{"compound": "PbHgTc2O8", "space_group": "R-3m", "method": "r²SCAN", "Tc–O nearest-neighbor distance [Å]": 1.70, "Pb–O nearest-neighbor distance [Å]": 2.55, "Hg–O nearest-neighbor distance [Å]": 3.08}
{"compound": "ordered AuSe0.5S0.5", "space_group": "#8", "method": "r2SCAN+rVV10", "Au–S nearest-neighbor distance [Å]": 2.31, "Au–Se nearest-neighbor distance [Å]": 2.42}
{"compound": "Ag8Sc", "space_group": "#139", "method": "r²SCAN", "distance between nearest silver atoms [Å]": 2.90, "Sc–Ag nearest-neighbor distance [Å]": 2.92}
{"compound": "In3Ir2RhY3", "space_group": "#189", "method": "r²SCAN", "Rh–In nearest-neighbor distance [Å]": 2.73, "Ir–In nearest-neighbor distance [Å]": 2.84, "Y–Ir nearest-neighbor distance [Å]": 2.99}
{"compound": "Cu2Na2Te4Ti", "space_group": "#12", "method": "r2SCAN+rVV10", "Cu–Te nearest-neighbor distance [Å]": 2.60, "Ti–Te nearest-neighbor distance [Å]": 2.81, "Na–Te nearest-neighbor distance [Å]": 3.15}
{"compound": "H6MgSr2", "space_group": "#164", "method": "r²SCAN", "Mg–H nearest-neighbor distance [Å]": 1.94, "Sr–H nearest-neighbor distance [Å]": 2.56}
{"compound": "InPtSb", "space_group": "#129", "method": "r²SCAN", "Pt–Sb nearest-neighbor distance [Å]": 2.80, "Pt–In nearest-neighbor distance [Å]": 2.81}
{"compound": "NpO6PuSr2", "space_group": "#14", "method": "r2SCAN+U", "Np–O nearest-neighbor distance [Å]": 2.24, "Pu–O nearest-neighbor distance [Å]": 2.24, "Sr–O nearest-neighbor distance [Å]": 2.50}
{"compound": "Ca2MgSn8", "space_group": "#123", "method": "r²SCAN", "Mg–Sn nearest-neighbor distance [Å]": 3.06, "Ca–Sn nearest-neighbor distance [Å]": 3.27, "distance between nearest tin atoms [Å]": 3.27}
{"compound": "Ir3SiZr2", "space_group": "#166", "method": "r²SCAN", "Ir–Si nearest-neighbor distance [Å]": 2.49, "Zr–Ir nearest-neighbor distance [Å]": 2.87}
{"compound": "Fe2Rh5Ir", "space_group": "I4/mmm", "method": "r²SCAN", "Fe–Ir nearest-neighbor distance [Å]": 2.67, "Fe–Rh nearest-neighbor distance [Å]": 2.67, "distance between nearest rhodium atoms [Å]": 2.67}
{"compound": "ordered SrTe0.5Se0.5", "space_group": "#123", "method": "r2SCAN+rVV10", "Sr–Se nearest-neighbor distance [Å]": 3.24, "Sr–Te nearest-neighbor distance [Å]": 3.24}
{"compound": "Sc4RuAg3", "space_group": "P4/mmm", "method": "r²SCAN", "Sc–Ru nearest-neighbor distance [Å]": 2.78, "Sc–Ag nearest-neighbor distance [Å]": 2.94}
{"compound": "BMnNb", "space_group": "#189", "method": "r²SCAN", "Mn–B nearest-neighbor distance [Å]": 2.15, "Nb–B nearest-neighbor distance [Å]": 2.40}
{"compound": "double perovskite Ba2O6RuTm", "method": "r²SCAN", "Ru–O nearest-neighbor distance [Å]": 1.96, "Tm–O nearest-neighbor distance [Å]": 2.19, "Ba–O nearest-neighbor distance [Å]": 2.93}
{"compound": "Ti4C2O", "space_group": "C2/m", "method": "r²SCAN", "Ti–C nearest-neighbor distance [Å]": 2.07, "Ti–O nearest-neighbor distance [Å]": 2.12}
{"compound": "SrMnSn", "space_group": "P4/nmm", "method": "r²SCAN", "Mn–Sn nearest-neighbor distance [Å]": 2.85, "Sr–Sn nearest-neighbor distance [Å]": 3.42}
{"compound": "LiCuNp2O2Se2", "space_group": "P-4m2", "method": "r²SCAN", "Np–O nearest-neighbor distance [Å]": 2.35, "Cu–Se nearest-neighbor distance [Å]": 2.50, "Li–Se nearest-neighbor distance [Å]": 2.50}
{"compound": "Na2Ca2IrO6", "space_group": "C2/m", "method": "r²SCAN", "Ir–O nearest-neighbor distance [Å]": 1.94, "Ca–O nearest-neighbor distance [Å]": 2.30, "Na–O nearest-neighbor distance [Å]": 2.35}
{"compound": "AuFr3Sn4", "space_group": "#59", "method": "r²SCAN", "Au–Sn nearest-neighbor distance [Å]": 2.81, "Fr–Au nearest-neighbor distance [Å]": 3.83}
{"compound": "NH4Te2·NH3", "space_group": "P1", "method": "r2SCAN+rVV10", "N–H nearest-neighbor distance [Å]": 1.02, "H–Te nearest-neighbor distance [Å]": 2.78, "distance between nearest tellurium atoms [Å]": 2.81}
{"compound": "LaZn2Al3", "space_group": "C2/m", "method": "r²SCAN", "distance between nearest zinc atoms [Å]": 2.39, "Zn–Al nearest-neighbor distance [Å]": 2.51, "La–Zn nearest-neighbor distance [Å]": 3.15}
{"compound": "AgHf2Mo", "space_group": "#123", "method": "r²SCAN", "Hf–Mo nearest-neighbor distance [Å]": 2.83, "Hf–Ag nearest-neighbor distance [Å]": 2.99}
{"compound": "BiCsF6Mg", "space_group": "#74", "method": "r²SCAN", "Mg–F nearest-neighbor distance [Å]": 1.91, "Bi–F nearest-neighbor distance [Å]": 2.26, "Cs–F nearest-neighbor distance [Å]": 3.19}